Simulation summary

RPBE gives the (001) facet of IrPd2Te3 (space group Pnma) (slab: large) a RPBE ΔE_ads(*H) of -0.34 eV, a RPBE ΔE_ads(*S) of -0.04 eV and a RPBE adsorption energy of H relative to that of S of -0.29 eV. r²SCAN predicts that Zr4Mg2Sc (space group Cmmm) has a saturation magnetization of 0.096 T and a spin polarization at E_F of 1 %. r²SCAN predicts that SnIrP (space group P2_1/c) has a shortest Ir–P distance of 2.30 Å and a shortest Sn–P distance of 2.66 Å. r²SCAN gives the (010) facet of Cu17S8 (space group P2) a surface energy of 0.35 J m-2. r²SCAN+U and HSE06 gives TaTiNiO6 (space group P4_2nm) a largest ω_LO among the polar modes of 798 1/cm. r²SCAN predicts that Fe78W10B12 metallic glass (remark: a learned potential made the glass) has a harmonic lattice specific heat C_V at 100 K of 0.194 J g⁻¹ K⁻¹, a harmonic lattice specific heat C_V at 150 K of 0.267 J g⁻¹ K⁻¹, a harmonic lattice specific heat C_V at 200 K of 0.308 J g⁻¹ K⁻¹, a harmonic lattice specific heat C_V at 250 K of 0.333 J g⁻¹ K⁻¹, a harmonic lattice specific heat C_V at 300 K of 0.349 J g⁻¹ K⁻¹ and a harmonic lattice specific heat C_V at 400 K of 0.367 J g⁻¹ K⁻¹. r²SCAN predicts that BaCaZr8P12O48 (space group P-1) has a number of electrons in occupied 2p states per O atom of 5.0 and a normalized first moment of the occupied O 2p projected density of states about the VBM of -2.56 eV. r²SCAN gives Sn2Pt (space group Pnnm) a ΔE_f of -0.41 eV atom⁻¹. r²SCAN predicts that the (110) facet of zircon-type yttrium orthovanadate (outermost layer 2 O, subsurface YV) has a position of filled surface states above the valence band edge of 0.33 eV and a mean in-plane tensile surface stress of 1.7 N/m. HSE06 predicts that rhombohedral copper scandium oxide (temperature: 300) has a lattice part of the thermal conductivity parallel to c at 300 K (Boltzmann transport theory, HSE06 hybrid DFT) of 45.74 W/mK. r²SCAN predicts that LaCmV2O8 (space group I-4m2) has a calculated band gap including spin-orbit coupling of 2.10 eV. SOGGA predicts that Al2Si2AsP (space group Cm) (remark: doubtful: it includes the strain energy of another functional's geometry) has an enthalpy of mixing ΔH_mix from the P3m1 end members AlSiP and AlSiAs of 1.098 meV atom⁻¹.